r2SCAN with spin–orbit coupling predicts that electrons in In<sub>2</sub>Ca (P6<sub>3</sub>/mmc, No. 194) (remark: The undoped crystal's own electrons and holes change the coefficient by 10 μV/K or more up to 10²¹ per cm³ at 300 K, up to 10²¹ at 600 K and up to 10²¹ at 900 K, and the second set's often at heavier doping and lower temperature too. Those values hang on the overlap, and on giving electrons and holes the same relaxation time. r2SCAN can close a real gap. HSE06 gives these bands no gap) has a Seebeck coefficient at 900 K (doping 1e+18 per cm³) of -38 μV/K, a Seebeck coefficient at 900 K (doping 1e+19 per cm³) of -38 μV/K, a Seebeck coefficient at 900 K (doping 1e+20 per cm³) of -42 μV/K and a Seebeck coefficient at 900 K (doping 1e+21 per cm³) of -54 μV/K. r2SCAN+DMFT at 600 K with a fixed double counting, paramagnetic, with an assumed rate for phonons predicts that antiperovskite manganese nickel nitride (Pm-3m, No. 221) has a resistivity at 600 K by DMFT of 190 μΩ cm and a Seebeck coefficient at 600 K by DMFT of 1.5 μV/K. r²SCAN predicts that the (001) surface of BaCu2S2 (Pnma) (ending in CuS over Cu) has a surface energy of 0.7 J/m². r²SCAN predicts that Ni<sub>13</sub>Y<sub>3</sub>B<sub>2</sub> (P6/mmm, No. 191) has a states at the Fermi level per eV per atom of its element (Y 4d) of 0.27, a states at the Fermi level per eV per atom of its element (Ni 3d) of 0.52 and a states at the Fermi level per eV per atom of its element (B 2p) of 0.18. r2SCAN+rVV10 predicts that a film of AlSb(110) on PbS(100) has a work of separation of 0.694 J/m² and a shortest distance across of 2.32 Å. r²SCAN predicts that Mn<sub>23</sub>Th<sub>6</sub> (Fm-3m, No. 225) has an absorption of a small sphere in water (400 to 700 nm) of 17 μm²/μm³ and an absorption of a small sphere in water (700 to 1350 nm) of 3.9 μm²/μm³. When SrSnP2O8 (C2/c) is measured, the density is 4.146 g/cm³ (single crystal, 298 K, X-ray density, single-crystal X-ray diffraction). r²SCAN gives SrSnP<sub>2</sub>O<sub>8</sub> (C2/m, No. 12) a shear modulus of 46.9 GPa, a Young's modulus of 116 GPa, a Poisson ratio of 0.24, a density of 4.12 g/cm³, a hydrostatic bulk modulus of 64.0 GPa and a universal anisotropy index of 0.91. r2SCAN+U predicts that Sr<sub>2</sub>VB<sub>2</sub>O<sub>6</sub> (R-3m, No. 166) has a field gradient Vzz (O) of -6.32 ×10²¹ V/m², a field gradient's asymmetry (O) of 0.61, a quadrupole coupling size (O) of 3.91 MHz and a highest NQR line (O) of 1.10 MHz.